DFT results

Q: What does r2SCAN meta-GGA give for Zr₆Sc₈KCsN₁₆ (space group P2/m, #10)?
A: The Wulff-averaged surface energy is 0.57 J m⁻², the area fraction of the dominant facet family in the Wulff shape is 75 %, the flatness of the equilibrium crystal habit is 5.86, the elongation of the Wulff polyhedron is 1.56, the equilibrium morphology sphericity is 0.50 and the formation energy at a particle size of 5 nm is -1.781 eV atom⁻¹.

Task: estimate the r2SCAN meta-GGA result for CuNaO₂ (space group Cmcm, #63).
Answer: Wulff-averaged surface energy 0.45 J m⁻², area fraction of the dominant facet family in the Wulff shape 69 %, flatness of the equilibrium crystal habit 2.25, elongation of the Wulff polyhedron 1.94, equilibrium morphology sphericity 0.72 and formation energy at a particle size of 5 nm -1.089 eV atom⁻¹

Task: estimate the r2SCAN meta-GGA result for NbAgO₃ (space group R3̄, #148).
Answer: Wulff-averaged surface energy 0.58 J m⁻², area fraction of the dominant facet family in the Wulff shape 40 %, flatness of the equilibrium crystal habit 1.63, elongation of the Wulff polyhedron 1, equilibrium morphology sphericity 0.91 and formation energy at a particle size of 5 nm -2.019 eV atom⁻¹

Task: estimate the r²SCAN+rVV10 result for GaCsTe₂ (space group I4/mcm, #140).
Answer: Wulff-averaged surface energy 0.28 J m⁻², area fraction of the dominant facet family in the Wulff shape 42 %, flatness of the equilibrium crystal habit 1, elongation of the Wulff polyhedron 1.22, equilibrium morphology sphericity 0.96 and formation energy at a particle size of 5 nm -0.782 eV atom⁻¹